When F on O's site next to Mg on Si's site in alpha-quartz SiO2 (space group P3221) is calculated with HSE06 (remark: the host may rearrange around F_O–Mg_Si(+2); the host may rearrange around F_O–Mg_Si(+1)), the (+2/+1) level relative to the valence band maximum is 0.49 eV and the (+2/+1) level's depth below the conduction band minimum is 7.29 eV.
When CaY₂Mg₅ (space group I4/mmm, tetragonal) is calculated with r2SCAN, the site-averaged Y spin moment (incl. induced contributions) is 0.42 μ_B.